Calculated properties

With r2SCAN, we obtain for Sr2PtSn3 (space group Cm) a mean Bader charge on strontium atoms of 1.35 e, a mean Bader charge on platinum atoms of -1.49 e and a mean Bader charge on tin atoms of -0.40 e.
With r2SCAN, we obtain for CuSn2 (space group Pnma) a mean Bader charge on copper atoms of -0.29 e and a mean Bader charge on tin atoms of 0.14 e.
Calculations on Sr2Rh3Ge (space group R-3m) with r2SCAN yield a mean Bader charge on strontium atoms of 1.26 e, a mean Bader charge on rhodium atoms of -0.77 e and a mean Bader charge on germanium atoms of -0.22 e.
With r²SCAN+U, we obtain for La2CoFeO6 (space group Fm-3m) a mean Bader charge on lanthanum atoms of 2.17 e, a mean Bader charge on cobalt atoms of 1.51 e, a mean Bader charge on iron atoms of 1.92 e and a mean Bader charge on oxygen atoms of -1.29 e.
Calculations on SrCaCuS3 (space group Cmcm) with r2SCAN yield a mean Bader charge on strontium atoms of 1.56 e, a mean Bader charge on calcium atoms of 1.50 e, a mean Bader charge on copper atoms of 0.55 e and a mean Bader charge on sulfur atoms of -1.20 e.
With r2SCAN, we obtain for AuAsF6 (space group C2/c) a mean Bader charge on gold atoms of 0.75 e, a mean Bader charge on arsenic atoms of 3.24 e and a mean Bader charge on fluorine atoms of -0.67 e.
With r²SCAN+U, we obtain for BiCrTeO6 (space group P-31c) a mean Bader charge on bismuth atoms of 2.13 e, a mean Bader charge on chromium atoms of 1.89 e, a mean Bader charge on tellurium atoms of 3.41 e and a mean Bader charge on oxygen atoms of -1.24 e.
Calculations on TiMn2B2 (space group I4/mmm) with r2SCAN yield a mean Bader charge on titanium atoms of 1.55 e, a mean Bader charge on manganese atoms of 0.29 e and a mean Bader charge on boron atoms of -1.06 e.
With r2SCAN, we obtain for CsNpO4 (space group P4/mmm) a mean Bader charge on cesium atoms of 0.92 e, a mean Bader charge on neptunium atoms of 2.97 e and a mean Bader charge on oxygen atoms of -0.97 e.
With r²SCAN+rVV10, we obtain for Ba2In2Bi2As (space group C2/m) a mean Bader charge on barium atoms of 1.25 e, a mean Bader charge on indium atoms of 0.15 e, a mean Bader charge on bismuth atoms of -0.70 e and a mean Bader charge on arsenic atoms of -1.41 e.
Calculations on Zr5S4 (space group I4/m) with r2SCAN yield a mean Bader charge on zirconium atoms of 1.18 e and a mean Bader charge on sulfur atoms of -1.47 e.
With r2SCAN, we obtain for Sr3Co2Ge7 (space group Cmmm) a mean Bader charge on strontium atoms of 1.32 e, a mean Bader charge on cobalt atoms of -0.35 e and a mean Bader charge on germanium atoms of -0.47 e.
Calculations on KTi2F7 (space group P2/m) with r²SCAN+U yield a mean Bader charge on potassium atoms of 0.92 e, a mean Bader charge on titanium atoms of 2.23 e and a mean Bader charge on fluorine atoms of -0.77 e.
Calculations on CsTlTcCl6 (space group P-31c) with r²SCAN+rVV10 yield a mean Bader charge on cesium atoms of 0.89 e, a mean Bader charge on thallium atoms of 0.79 e, a mean Bader charge on technetium atoms of 1.74 e and a mean Bader charge on chlorine atoms of -0.57 e.
With r2SCAN, we obtain for SrMgAgGa2 (space group Imm2) a mean Bader charge on strontium atoms of 1.37 e, a mean Bader charge on magnesium atoms of 1.45 e, a mean Bader charge on silver atoms of -1.21 e and a mean Bader charge on gallium atoms of -0.81 e.
With r²SCAN+rVV10, we obtain for C8H14CuN4O8 (space group P21/c) a mean Bader charge on copper atoms of 1.24 e, a mean Bader charge on carbon atoms of 0.66 e, a mean Bader charge on oxygen atoms of -1.26 e, a mean Bader charge on nitrogen atoms of -0.80 e and a mean Bader charge on hydrogen atoms of 0.48 e.
Calculations on MgRu2Sn (space group P4/mmm) with r2SCAN yield a mean Bader charge on magnesium atoms of 1.60 e, a mean Bader charge on ruthenium atoms of -1.00 e and a mean Bader charge on tin atoms of 0.41 e.
With r2SCAN, we obtain for InSb(P2O7)2 (space group Pna21) a mean Bader charge on indium atoms of 2.20 e, a mean Bader charge on antimony atoms of 3.29 e, a mean Bader charge on phosphorus atoms of 3.91 e and a mean Bader charge on oxygen atoms of -1.51 e.
Calculations on Ca2MnPd9 (space group P4/mmm) with r2SCAN yield a mean Bader charge on calcium atoms of 1.33 e, a mean Bader charge on manganese atoms of 0.99 e and a mean Bader charge on palladium atoms of -0.41 e.
Calculations on SrLaSn6 (space group P4/mmm) with r2SCAN yield a mean Bader charge on strontium atoms of 1.28 e, a mean Bader charge on lanthanum atoms of 1.34 e and a mean Bader charge on tin atoms of -0.44 e.
Calculations on Cr3Nb(PO4)6 (space group R3) with r²SCAN+U yield a mean Bader charge on chromium atoms of 2.25 e, a mean Bader charge on niobium atoms of 3.04 e, a mean Bader charge on phosphorus atoms of 3.91 e and a mean Bader charge on oxygen atoms of -1.39 e.
Calculations on Au8In2Sn (space group Immm) with r2SCAN yield a mean Bader charge on gold atoms of -0.32 e, a mean Bader charge on indium atoms of 0.90 e and a mean Bader charge on tin atoms of 0.79 e.
With r2SCAN, we obtain for Mn2FeSi (space group I4/mmm) a mean Bader charge on manganese atoms of 0.30 e, a mean Bader charge on iron atoms of -0.24 e and a mean Bader charge on silicon atoms of -0.36 e.
With r2SCAN, we obtain for TiRhPdGe (space group I-4m2) a mean Bader charge on titanium atoms of 1.47 e, a mean Bader charge on rhodium atoms of -0.68 e, a mean Bader charge on palladium atoms of -0.58 e and a mean Bader charge on germanium atoms of -0.21 e.
With r2SCAN, we obtain for HfZr2Pd2Cu2As4 (space group Pm) a mean Bader charge on hafnium atoms of 1.71 e, a mean Bader charge on zirconium atoms of 1.57 e, a mean Bader charge on palladium atoms of -0.50 e, a mean Bader charge on copper atoms of 0.01 e and a mean Bader charge on arsenic atoms of -0.97 e.
With r²SCAN+rVV10, we obtain for C16H30Si2 (space group P-1) a mean Bader charge on silicon atoms of 2.92 e, a mean Bader charge on carbon atoms of -0.40 e and a mean Bader charge on hydrogen atoms of 0.02 e.
Calculations on Co3RuAl4 (space group P4/mmm) with r2SCAN yield a mean Bader charge on cobalt atoms of -1.90 e, a mean Bader charge on ruthenium atoms of -2.32 e and a mean Bader charge on aluminum atoms of 2.01 e.
Calculations on Y2AuGa3 (space group Cm) with r2SCAN yield a mean Bader charge on yttrium atoms of 1.64 e, a mean Bader charge on gold atoms of -1.55 e and a mean Bader charge on gallium atoms of -0.58 e.
Calculations on NdRhGe2 (space group Cmcm) with r2SCAN yield a mean Bader charge on neodymium atoms of 1.59 e, a mean Bader charge on rhodium atoms of -0.97 e and a mean Bader charge on germanium atoms of -0.31 e.
With r2SCAN, we obtain for MoP2 (space group C2/m) a mean Bader charge on molybdenum atoms of 0.92 e and a mean Bader charge on phosphorus atoms of -0.46 e.
With r2SCAN, we obtain for La3Pd2CuAl3 (space group P-62m) a mean Bader charge on lanthanum atoms of 1.37 e, a mean Bader charge on palladium atoms of -1.45 e, a mean Bader charge on copper atoms of -1.66 e and a mean Bader charge on aluminum atoms of 0.16 e.
With r²SCAN+rVV10, we obtain for BiAs3 (space group Pmm2) a mean Bader charge on bismuth atoms of 0.61 e and a mean Bader charge on arsenic atoms of -0.20 e.